[HSE] Sc2ZrF11 (space group No. 72): sizes of the largest moments within atomic spheres (F) = 0.62 μB
[HSE] Cs3Li2YBr9 (space group No. 164): sizes of the largest moments within atomic spheres (Br) = 0.23 μB
[HSE] Co(H3PO4)2(H2PO4)2 (space group No. 2): sizes of the largest moments within atomic spheres (Co) = 2.66 μB
[HSE] TlAgMnCl6 (space group No. 149): sizes of the largest moments within atomic spheres (Mn) = 4.49 μB
[HSE] BaCu2GaSe4 (space group No. 121): sizes of the largest moments within atomic spheres (Cu) = 0.19 μB
[HSE] Ac2MnScO6 (space group No. 123): sizes of the largest moments within atomic spheres (Mn) = 3.37 μB
[HSE] CrP2O7 (space group No. 4): sizes of the largest moments within atomic spheres (Cr) = 1.71 μB
[HSE] RbCoTeO6 (space group P312): sizes of the largest moments within atomic spheres (Co) = 1.70 μB